Computed values

Task: estimate the r2SCAN meta-GGA result for Rb2Li3GaS4 in Ibam.
Answer: band centre from the valence band top (filled shells, S 3p) -1.29 eV

Q: What does r2SCAN meta-GGA give for Be2Si2As3P in C2?
A: The band centre from the valence band top (filled shells, P 3p) is -3.57 eV.

Task: estimate the r²SCAN+U+rVV10 result for Co2NpCl8 in C2/c.
Answer: band centre from the valence band top (filled shells, Cl 3p) -2.25 eV

Q: What does r²SCAN+rVV10 give for Rb3SbSe3 in P213?
A: The band centre from the valence band top (filled shells, Se 4p) is -1.08 eV.

Task: estimate the r²SCAN+rVV10 result for BaAcSbTe in R3m.
Answer: band centre from the valence band top (filled shells, Te 5p) -2.19 eV

Q: What does r²SCAN+rVV10 give for BaTeSe3 in Pnma?
A: The band centre from the valence band top (filled shells, Se 4p) is -1.79 eV.

Task: estimate the r²SCAN+rVV10 result for CsHg2S2Br in Pmmn.
Answer: band centre from the valence band top (filled shells, Br 4p) -0.89 eV

Q: What does r²SCAN+rVV10 give for GeTe in Cmcm?
A: The band centre from the valence band top (filled shells, Te 5p) is -3.09 eV.

Task: estimate the r²SCAN+rVV10 result for US2Cl2 in C2/m.
Answer: band centre from the valence band top (filled shells, Cl 3p) -3.62 eV

Task: estimate the r²SCAN+rVV10 result for CsLiSnBr6 in P312.
Answer: band centre from the valence band top (filled shells, Br 4p) -1.11 eV

Task: estimate the r2SCAN meta-GGA result for KAgB2Cl8 in R-3.
Answer: band centre from the valence band top (filled shells, Cl 3p) -2.42 eV

Task: estimate the r²SCAN+rVV10 result for EuAtCl in Pnma.
Answer: band centre from the valence band top (filled shells, Cl 3p) -5.13 eV

Q: What does r2SCAN meta-GGA give for CrThSe3 in Pnma?
A: The band centre from the valence band top (filled shells, Se 4p) is -3.55 eV.

Q: What does r²SCAN+rVV10 give for Tl2AgBaBr5 in Cmc21?
A: The band centre from the valence band top (filled shells, Ba 5p) is -11.92 eV, the electrons per atom (filled shells, Br 4p) is 5.5 and the band centre from the valence band top (filled shells, Br 4p) is -1.85 eV.

Q: What does r2SCAN meta-GGA give for CuAuAl2Se4 in I-42m?
A: The band centre from the valence band top (filled shells, Se 4p) is -3.98 eV.

Q: What does r²SCAN+U give for RbNaNpCl5 in C2/c?
A: The band centre from the valence band top (filled shells, Cl 3p) is -3.09 eV.

Task: estimate the r²SCAN+rVV10 result for Rb4U3SnS12 in Im-3m.
Answer: band centre from the valence band top (filled shells, Sn 5s) -5.86 eV, electrons per atom (filled shells, Sn 5p) 1.8, electrons per atom (filled shells, S 3p) 4.4 and band centre from the valence band top (filled shells, S 3p) -2.31 eV

Q: What does r²SCAN+rVV10 give for Rb2TaBr4Cl2 in C2/m?
A: The band centre from the valence band top (filled shells, Cl 3p) is -4.54 eV.

Q: What does r²SCAN+rVV10 give for Si2Te3S in Cm?
A: The band centre from the valence band top (filled shells, S 3p) is -3.41 eV.

Q: What does r²SCAN+rVV10 give for KAcCdSe3 in P21/m?
A: The band centre from the valence band top (filled shells, Ac 5f) is -1.59 eV, the electrons per atom (filled shells, Se 4p) is 4.9 and the band centre from the valence band top (filled shells, Se 4p) is -1.16 eV.

Q: What does r2SCAN meta-GGA give for LaTiSe3 in Pnma?
A: The band centre from the valence band top (filled shells, Se 4p) is -3.20 eV.

Task: estimate the r²SCAN+rVV10 result for Li2BaGeTeS3 in Cm.
Answer: band centre from the valence band top (filled shells, Te 5s) -10.04 eV, electrons per atom (filled shells, Te 5p) 4.9, band centre from the valence band top (filled shells, Te 5p) -1.40 eV, electrons per atom (filled shells, S 3p) 5.0 and band centre from the valence band top (filled shells, S 3p) -2.17 eV

Q: What does r²SCAN+rVV10 give for ZnInCl3 in P1?
A: The band centre from the valence band top (filled shells, Cl 3p) is -2.63 eV.

Q: What does r²SCAN+rVV10 give for TlScTe2 in R-3m?
A: The band centre from the valence band top (filled shells, Te 5s) is -11.72 eV, the electrons per atom (filled shells, Te 5p) is 4.6 and the band centre from the valence band top (filled shells, Te 5p) is -3.20 eV.